Calculations on Lu2O3 (space group Pbcn) with r2SCAN meta-GGA yield a κ_L along the highest-κ direction at 300 K (r2SCAN, BTE) of 10.31 W/m·K. With r²SCAN shifted to the HSE06 gap, we obtain for Na2IrF6 (space group P42/mnm) a n_o(589 nm) of 1.56 and a n_c(589 nm) of 1.60. With WC, we obtain for YPdIn (space group P-62m) a theoretical energy band gap of 0.00 eV. Calculations on CsUAuTe3 (space group Cmcm) with DFT (PBEsol) yield a cell volume per atom of 33.9 Å^3/atom. Calculations on BaCu2(AsO4)2 (space group P-1) with r2SCAN meta-GGA yield a theoretical minimum direct band gap of 1.77 eV. Calculations on amorphous ZrO2 on top of AlGaAs2 with r²SCAN with hybrid band edges (remark: a learned potential made the glass; this method failed its lab check) yield a conduction band offset (insulator minus the semiconductor) of 0.765 eV and a valence band offset (barrier for holes from the semiconductor into the insulator) of 2.947 eV. With HSE06 + SOC, we obtain for electrons in the conduction band of HgCdTe2 (space group Cm) a Seebeck coefficient S at T = 300 K and doping concentration 1e+18 cm⁻³ of -128 μV/K and a Seebeck coefficient S at T = 300 K and doping concentration 1e+19 cm⁻³ of -42 μV/K. Calculations on Rb2C3O3N3H (space group Cmcm) with r2SCAN meta-GGA yield an average Bader charge of Rb of 0.89 e, an average Bader charge of C of 1.88 e, an average Bader charge of O of -1.32 e, an average Bader charge of N of -1.32 e and an average Bader charge of H of 0.51 e.